Formula, Space group, Case, Functional, Remark, Result
tetragonal Lu₂ZrRh, P4/mmm, -, PBEsol, -, density of states within about 0.2 eV of the Fermi energy 1.043 states/eV per atom; average Fermi velocity 2.901 10⁵ m/s; Voigt–Reuss–Hill shear modulus 36.38 GPa; isotropic Young's modulus in the Voigt–Reuss–Hill (VRH) scheme 96.01 GPa; C11 132.0 GPa; C12 84.17 GPa
cubic NaBaCdBi, F-43m, "temperature: 300, bands: hse06, carriers: holes, doping: 19", "AMSET without the carriers' screening of phonons (r²SCAN's bands fitted to HSE06's, with spin-orbit coupling)", -, "inverse hole lifetime due to polar phonons in the impurity-free crystal at 300 K 27.1 per ps; S (AMSET, p = 10¹⁹ cm⁻³, T = 300 K) 341 μV K⁻¹"
tetragonal Hf₂NbMn, P4/mmm, -, r2SCAN, -, N(EF) with SOC 1.14 per eV per atom; cohesive energy with SOC 5.38 eV per atom
BaSnO2, P21/c, "(100) surface, ending in Sn over O, from the bulk band edges", r2SCAN, -, surface electron affinity 2.46 eV
hexagonal W₅B₂₁, P6₃/m, -, HSE06, -, formation energy -0.23 eV per atom
Nb₅Ge₃(110) with a HoTl(110) overlayer, -, -, r²SCAN+rVV10, -, work of separation 2.83 J m-2; minimum interfacial distance 2.97 Å; contact potential difference Φ(film) − Φ(substrate) -0.02 eV
orthorhombic Mg₃HfTi₂Pt₆, Cmmm, -, r²SCAN+rVV10, doubtful: it includes the strain energy of another functional's geometry, formation energy -1.00 eV per atom
cubic Li₂CuAl, F-43m, -, r2SCAN, -, cell volume per atom 13.6 Å^3/atom
hexagonal Sr₃Mg₆Si₅(0001) surface, P6₃/m, -, r2SCAN, may be polar, surface energy 0.97 J m-2
Ba2NiMnClF7, P21/m, -, r²SCAN+U, -, principal EFG component Vzz at the Ni site 3.46 ×10²¹ V/m²; asymmetry parameter of the electric field gradient at Ni 0.02; magnitude of CQ(Ni) 13.6 MHz; highest zero-field quadrupole resonance frequency of the Ni nuclei 6.78 MHz; principal EFG component Vzz at the Mn site 3.88 ×10²¹ V/m²; asymmetry parameter of the electric field gradient at Mn 0.11
monoclinic Cu₂GeSe₃, Cc, "Va(Ge) center, under the most favorable growth conditions for the defect", r²SCAN with HSE06 band edges, further charges may be stable, energy of formation for net charge -2 with the electron chemical potential at the VBM 2.97 eV
tetragonal Ge₂Sn₂STe₃, P4/mmm, -, r2SCAN, -, cell volume per atom 27.8 Å^3/atom
rhombohedral Sr₂Cd₂SbAsF₂, R3m, -, r²SCAN+rVV10, -, formation energy -1.96 eV per atom
Rb2Mg(SO4)2·6H2O, P21/c, -, r2SCAN, -, elastic modulus c46 -0.1 GPa
rhombohedral Cr₂VMoO₆, R3, -, r²SCAN+U, -, formation energy -2.28 eV per atom
rhombohedral BiMgSc₂O₆, R3, -, HSE06, -, computed E_gap 1.27 eV